Calculated properties

r2SCAN predicts that ZrF₄ (space group P4₂/m, #84) (at T = 600 K) has a median mean free path (MFP) of heat-conducting phonons of 9.9 nm, a median group velocity of heat-carrying phonons of 3.8 km/s and a median phonon scattering time for heat-carrying modes of 2.2 ps. r2SCAN+U predicts that Sr₆YMn(BO₃)₆ (space group P1̄, #2) (at T = 600 K) has a median mean free path (MFP) of heat-conducting phonons of 11 nm, a median group velocity of heat-carrying phonons of 2.9 km/s and a median phonon scattering time for heat-carrying modes of 2.3 ps. r2SCAN+rVV10 predicts that Ba₂GeP₂ (space group P2₁/c, #14) (at T = 600 K) has a median mean free path (MFP) of heat-conducting phonons of 20 nm, a median group velocity of heat-carrying phonons of 2.2 km/s and a median phonon scattering time for heat-carrying modes of 8.1 ps. r2SCAN predicts that Ga5As3S3 (space group Pmm2) (at 600 K) has a median mean free path (MFP) of heat-conducting phonons of 67 nm, a median group velocity of heat-carrying phonons of 2.3 km/s and a median phonon scattering time for heat-carrying modes of 25 ps. r2SCAN predicts that huntite-type LaSc₃(BO₃)₄ (at T = 300 K) has a median mean free path (MFP) of heat-conducting phonons of 5.3 nm, a median group velocity of heat-carrying phonons of 2.7 km/s and a median phonon scattering time for heat-carrying modes of 2.0 ps.